Calculations on NiMnSc2O6 (P21/c) with r²SCAN+U+rVV10 yield a unit cell volume of 195.4 Å³ and a number of formula units Z of 2.
Calculations on CsNiIrCl$_{6}$ (P312, No. 149) with SevenNet-l3i5+D3(BJ) (machine-learned potential) yield a unit cell volume of 252.0 Å³ and a number of atoms in the cell of 9.
With HSE, we obtain for Ti$_{8}$CO (Fm$\bar{3}$m, No. 225) a unit cell volume of 578.9 Å³ and a number of atoms in the cell of 40.
With HSE, we obtain for Cd$_{2}$Zn$_{2}$STe$_{3}$ (P3m1, No. 156) a unit cell volume of 237.9 Å³, a number of atoms in the cell of 8 and a volume per atom of 29.73 Å³.
Calculations on CeAuSb2 (P4/nmm) with GGA-PBEsol yield a unit cell volume of 190.5 Å³, a number of formula units Z of 2 and a volume per atom of 23.82 Å³.
Calculations on Re2B3 (R-3m) with r²SCAN yield a unit cell volume (hexagonal axes) of 144.6 Å³ and a number of atoms in the cell of 15.
Calculations on FrGd$_{2}$CuS$_{4}$ (Cmcm, No. 63) with r²SCAN+rVV10 yield a unit cell volume (32 atoms) of 795.2 Å³.
Calculations on CaCoGe (P4/nmm, No. 129) with r²SCAN yield a unit cell volume (Z = 2) of 111.9 Å³ and a volume per atom of 18.66 Å³.
Calculations on MoCo$_{2}$Al (Fm$\bar{3}$m, No. 225) with DFT-LDA yield a unit cell volume (16 atoms) of 190.9 Å³.
Calculations on Rh₃ZnB (No. 221) with r²SCAN yield a unit cell volume of 65.65 Å³ and a number of atoms in the cell of 5.
Calculations on Hg2Sn4Se5Te (P3m1) with GGA-PBEsol yield a unit cell volume (12 atoms) of 309.0 Å³.
Calculations on Y$_{4}$MgNi$_{2}$In (Amm2, No. 38) with r²SCAN yield a unit cell volume of 384.2 Å³, a number of atoms in the cell of 16 and a volume per atom of 24.01 Å³.
Calculations on Mg$_{3}$SbP (P6$_{3}$cm, No. 185) with r²SCAN+rVV10 yield a unit cell volume (30 atoms) of 756.3 Å³.
With PET-OMat-S (machine-learned potential), we obtain for CoAgCu (P3m1, No. 156) (remark: not the ground state) a unit cell volume of 40.94 Å³ and a number of formula units Z of 1.
With vdW-DF-cx, we obtain for Ca2TlTaO6 (P4/mmm) a unit cell volume (Z = 1) of 141.9 Å³.
Calculations on Cd$_{2}$SeS (I$\bar{4}$2d, No. 122) with r²SCAN yield a unit cell volume of 432.0 Å³, a number of atoms in the cell of 16 and a volume per atom of 27.00 Å³.
Calculations on Sr$_{3}$PtAlIn$_{2}$Sn$_{2}$ (Amm2, No. 38) with r²SCAN yield a unit cell volume of 484.6 Å³ and a number of formula units Z of 2.
With MACE-MPA-0 (machine-learned potential), we obtain for tetragonal AgInSe$_{2}$ a unit cell volume (Z = 4) of 466.4 Å³ and a volume per atom of 29.15 Å³.
With HSE, we obtain for Cu$_{4}$AgGa (Cmmm, No. 65) a unit cell volume (12 atoms) of 161.5 Å³.
Calculations on IrPdNi₂Ge₂ (No. 99) with DFT-LDA yield a unit cell volume of 77.30 Å³ and a number of formula units Z of 1.
With r²SCAN, we obtain for NaSrTlCl6 (P312) a unit cell volume (Z = 1) of 262.7 Å³ and a volume per atom of 29.19 Å³.
With r²SCAN+U, we obtain for MgMnF$_{6}$ (R$\bar{3}$, No. 148) a unit cell volume (hexagonal axes) of 281.0 Å³ and a number of atoms in the cell of 24.
With DFT-LDA, we obtain for SiGe (P$\bar{6}$m2, No. 187) a unit cell volume (8 atoms) of 169.1 Å³ and a volume per atom of 21.14 Å³.
With r²SCAN, we obtain for RuRh$_{2}$Pt (C2/m, No. 12) a unit cell volume (8 atoms) of 112.2 Å³.
With rev-vdW-DF2, we obtain for Al$_{2}$PI (P$\bar{6}$m2, No. 187) a unit cell volume of 216.2 Å³ and a number of atoms in the cell of 8.
Calculations on La$_{2}$AgSn$_{3}$ (Cm, No. 8) with HSE yield a unit cell volume (12 atoms) of 329.2 Å³.
With SevenNet-l3i5 (machine-learned potential), we obtain for Ti2InGa (P4/mmm) a unit cell volume (4 atoms) of 69.99 Å³ and a volume per atom of 17.50 Å³.
Calculations on RhC2O5 (P1) with r²SCAN+rVV10 yield a unit cell volume of 1102 Å³ and a number of formula units Z of 10.
Calculations on Cr$_{6}$IrSi (Pm$\bar{3}$, No. 200) with r²SCAN yield a unit cell volume (8 atoms) of 103.8 Å³.
With r²SCAN, we obtain for LaAgMgCd$_{4}$ (P4/mmm, No. 123) a unit cell volume of 175.8 Å³ and a number of formula units Z of 1.
Calculations on La$_{2}$As$_{4}$O$_{8}$BrCl (I4/mmm, No. 139) with GGA-PBEsol yield a unit cell volume of 478.1 Å³ and a number of atoms in the cell of 32.
With r²SCAN, we obtain for Pb$_{4}$TeS$_{3}$ (Pm$\bar{3}$m, No. 221) a unit cell volume (8 atoms) of 232.0 Å³.